monoclinic LaNi9Si3 in No. 12 was studied in DFT-r2SCAN, where its reflectance at 450 nm equals 52 %, its reflectance at 550 nm equals 59 %, its reflectance at 633 nm equals 60 % and its reflectance at 650 nm equals 61 %.
Within DFT-r2SCAN, a neutral Bi vacancy in monoclinic BiScO3 in No. 15 (Bi-rich chemical potentials) is found to have an unrelaxed defect formation energy of 7.95 eV and a variation of the total magnetic moment of 1 μ_B.
hexagonal Sn2CSi in No. 187 was studied in DFT-PBEsol, where its mean atomic volume equals 21 Å^3/atom.
Within r²SCAN+U, monoclinic In2V2O7 in No. 12 is found to have an enthalpy of formation of -2.2 eV atom⁻¹.